Calculated properties

orthorhombic Mg5Rh6P [No. 71] by DFT (r2SCAN) → EFG tensor eigenvalue Vzz for P 1.86 ×10²¹ V/m², EFG asymmetry parameter η at the P site 0.74
orthorhombic Sr2BiInTe5 [No. 36] by r2SCAN+rVV10 → EFG tensor eigenvalue Vzz for Bi -11.9 ×10²¹ V/m², EFG asymmetry parameter η at the Bi site 0.29, absolute value of eQV_zz/h at the bismuth nucleus 122 MHz, position of the highest-frequency peak in the bismuth NQR spectrum 20.1 MHz, EFG tensor eigenvalue Vzz for In 6.96 ×10²¹ V/m², EFG asymmetry parameter η at the In site 0.87
hexagonal DyMgIn [No. 189] by DFT (r2SCAN) → EFG tensor eigenvalue Vzz for Mg 0.24 ×10²¹ V/m², EFG asymmetry parameter η at the Mg site 0.48, absolute value of eQV_zz/h at the magnesium nucleus 1.15 MHz, position of the highest-frequency peak in the magnesium NQR spectrum 0.332 MHz
monoclinic NH4Fe(HCO2)Cl2 [No. 15] by r2SCAN+U+rVV10 → EFG tensor eigenvalue Vzz for N -0.69 ×10²¹ V/m², EFG asymmetry parameter η at the N site 0.93, absolute value of eQV_zz/h at the nitrogen nucleus 0.341 MHz, position of the highest-frequency peak in the nitrogen NQR spectrum 0.335 MHz, EFG tensor eigenvalue Vzz for Fe 16.4 ×10²¹ V/m², EFG asymmetry parameter η at the Fe site 0.01
Ho2Cr2C3 [C2/m] by DFT (r2SCAN) → EFG tensor eigenvalue Vzz for Cr 1.33 ×10²¹ V/m², EFG asymmetry parameter η at the Cr site 0.12, absolute value of eQV_zz/h at the chromium nucleus 4.82 MHz, position of the highest-frequency peak in the chromium NQR spectrum 2.42 MHz
BaZn2SnSi [I4mm] by DFT (r2SCAN) → EFG tensor eigenvalue Vzz for Ba 4.46 ×10²¹ V/m², EFG asymmetry parameter η at the Ba site 0.00, absolute value of eQV_zz/h at the barium nucleus 25.4 MHz, position of the highest-frequency peak in the barium NQR spectrum 12.7 MHz, EFG tensor eigenvalue Vzz for Zn -2.03 ×10²¹ V/m², EFG asymmetry parameter η at the Zn site 0.86
orthorhombic Nd3S2Br5 [No. 62] by r2SCAN+rVV10 → EFG tensor eigenvalue Vzz for S 1.56 ×10²¹ V/m², EFG asymmetry parameter η at the S site 0.44, absolute value of eQV_zz/h at the sulfur nucleus 2.62 MHz, position of the highest-frequency peak in the sulfur NQR spectrum 1.35 MHz
La2NbPt3Ge4 [P-4m2] by DFT (r2SCAN) → EFG tensor eigenvalue Vzz for La 2.81 ×10²¹ V/m², EFG asymmetry parameter η at the La site 0.74, absolute value of eQV_zz/h at the lanthanum nucleus 14.0 MHz, position of the highest-frequency peak in the lanthanum NQR spectrum 2.83 MHz, EFG asymmetry parameter η at the Nb site 0.00
trigonal K3Li2PtF9 [No. 164] by DFT (r2SCAN) → EFG tensor eigenvalue Vzz for Li 0.197 ×10²¹ V/m², EFG asymmetry parameter η at the Li site 0.00, absolute value of eQV_zz/h at the lithium nucleus 0.191 MHz, position of the highest-frequency peak in the lithium NQR spectrum 0.095 MHz
CrAu6Ga [Fmmm] by DFT (r2SCAN) → EFG tensor eigenvalue Vzz for Cr -1.14 ×10²¹ V/m², EFG asymmetry parameter η at the Cr site 0.78, absolute value of eQV_zz/h at the chromium nucleus 4.13 MHz, position of the highest-frequency peak in the chromium NQR spectrum 2.26 MHz, EFG tensor eigenvalue Vzz for Ga -1.83 ×10²¹ V/m², EFG asymmetry parameter η at the Ga site 0.99
tetragonal Zr2Mn5AlB2 [No. 127] by DFT (r2SCAN) → EFG tensor eigenvalue Vzz for Zr 3.22 ×10²¹ V/m², EFG asymmetry parameter η at the Zr site 0.64, absolute value of eQV_zz/h at the zirconium nucleus 13.7 MHz, position of the highest-frequency peak in the zirconium NQR spectrum 3.84 MHz, EFG tensor eigenvalue Vzz for Al 0.70 ×10²¹ V/m², EFG asymmetry parameter η at the Al site 0.00
trigonal CsRbBiF6 [No. 163] by DFT (r2SCAN) → EFG tensor eigenvalue Vzz for F 11.2 ×10²¹ V/m², EFG asymmetry parameter η at the F site 0.03
monoclinic SrCa2YS4 [No. 10] by DFT (r2SCAN) → EFG tensor eigenvalue Vzz for Sr -1.08 ×10²¹ V/m², EFG asymmetry parameter η at the Sr site 0.07, absolute value of eQV_zz/h at the strontium nucleus 7.98 MHz, position of the highest-frequency peak in the strontium NQR spectrum 1.33 MHz, EFG tensor eigenvalue Vzz for Y -0.70 ×10²¹ V/m², EFG asymmetry parameter η at the Y site 0.43
orthorhombic BaNiAl4 [No. 51] by DFT (r2SCAN) → EFG tensor eigenvalue Vzz for Ba -6.58 ×10²¹ V/m², EFG asymmetry parameter η at the Ba site 0.40, absolute value of eQV_zz/h at the barium nucleus 37.5 MHz, position of the highest-frequency peak in the barium NQR spectrum 19.3 MHz, EFG tensor eigenvalue Vzz for Ni -1.33 ×10²¹ V/m², EFG asymmetry parameter η at the Ni site 0.55
ScIr3B [Pm-3m] by DFT (r2SCAN) → EFG tensor eigenvalue Vzz for Sc 0.00 ×10²¹ V/m², EFG tensor eigenvalue Vzz for B 0.00 ×10²¹ V/m²
monoclinic La8Ga2Si [No. 12] by DFT (r2SCAN) → EFG tensor eigenvalue Vzz for Ga -2.85 ×10²¹ V/m², EFG asymmetry parameter η at the Ga site 0.18, absolute value of eQV_zz/h at the gallium nucleus 11.8 MHz, position of the highest-frequency peak in the gallium NQR spectrum 5.91 MHz, EFG tensor eigenvalue Vzz for Si 1.75 ×10²¹ V/m², EFG asymmetry parameter η at the Si site 0.06